Calculated properties

r²SCAN gives the AuMgY(11-20) surface (P-62m) (remark: on the Y2Mg side of (11−20), next to Y) a r2SCAN dissociative adsorption energy of CH4 (adjacent fragments) of -0.71 eV.